## HgAg$_{2}$GeS$_{4}$ (#7)
r2SCAN shifted to the HSE06 gap results
index of refraction at 589 nm almost perpendicular to the ab-plane: 2.79
refractive index along the b axis at 589 nm: 2.81
n (λ = 589 nm, E at 6° to a): 2.91